Computed values

Within r²SCAN with HSE06 band edges, a calcium-site vacancy (V_{Ca}) in K2NiF4-type calcium orthogermanate is found to have an emission width at 300 K (electron capture at charge -1) of 0.76 eV.
Interstitial H in HfZr3O8 [P1] (in the growth that favours it most) was studied in r²SCAN with HSE06 band edges, where its formation energy with Fermi level in mid gap equals 0.89 eV.